Computed values

formula	space group	method	remark	total spin moment [μB per formula unit]
(NH4)2Cu3(PO3F)4	P2_1/c, No. 14	r2SCAN+U+rVV10	-	0.00
LiNiPO4	Imma	r2SCAN+U	-	0.00
CaZnAl2	Cmcm, No. 63	DFT (r2SCAN)	-	0.00
MgHgO2	R-3m, No. 166	r2SCAN+rVV10	-	0.00
Co4In3Ge	Pmmm, No. 47	rVV10	another spin order may be lower	2.02
ZnBe3Te4	P6_3mc, No. 186	DFT (r2SCAN)	-	0.00
MnCuGa	P6_3/mmc, No. 194	DFT (r2SCAN)	-	0.00
LuNi2Al3	P6/mmm, No. 191	DFT (PBE)	-	0.00
FeBO3	P6_3/mmc, No. 194	r2SCAN+U	-	0.00
VCrGaN	Pnma, No. 62	DFT (r2SCAN)	-	0.00
CsCoF3	P6_3/mmc, No. 194	DFT (PBEsol)	-	3.0
CoCu49Ge6	Pmm2, No. 25	DFT (r2SCAN)	the magnetic order is undecided	0.86
PbCuPt2O6	Cmmm, No. 65	WC	-	0.00
Mn6Te5S	R32, No. 155	hybrid DFT (HSE06)	not the ground state; doubtful: it relaxed to a cell whose proportions differ from the given one's by over 8%	30.0
Co5Pt2Cu	P3m1	DFT (PBEsol)	another spin order may be lower	8.84
Mo2RuNiSi2	F-43m, No. 216	DFT (PBEsol)	another spin order may be lower	0.80
Pd4Co3CuO8	R-3m	DFT (PBEsol)	another spin order may be lower	1.56
C15 ScNi2	-	vdW-DF-cx	-	0.00
Th3IrH4O4	Amm2, No. 38	DFT (r2SCAN)	-	0.00
ThN2	Immm, No. 71	DFT (r2SCAN)	-	0.00
LiFeOF2	C2/c, No. 15	PBE+U	-	0.00
RuMn2Al3	P4/mmm, No. 123	DFT (LDA)	another spin order may be lower	4.05
DyAsTe	Pnma, No. 62	HSE06+D3	4f moments left out	0.00
Cs2PbPdBr6	Fm-3m	r2SCAN+rVV10	-	0.00
Ag2BeSnSe4	I-4, No. 82	r2SCAN+rVV10	-	0.00
Mn2CoMg	F-43m, No. 216	MVS	not the ground state	8.27
Mg2FeOF4	Cmcm, No. 63	PBE+U	another spin order may be lower	4.0
WCrIr6	P-6m2, No. 187	DFT (r2SCAN)	-	1.37
BaFe2Si	P63/mmc	DFT (r2SCAN)	another spin order may be lower	4.26
K2TiTeS2	Cmcm	r2SCAN+rVV10	-	0.00
HgBr2	R-3m, No. 166	r2SCAN+D4	-	0.00
SrZrSi2O7	P2_1/c, No. 14	DFT (r2SCAN)	-	0.00